Simulation summary

Within PBEsol, Te substituting for Cl in Cs2TaClBr5 [I4mm] (1 in 4) is found to have a ΔE_sub of 1.58 eV.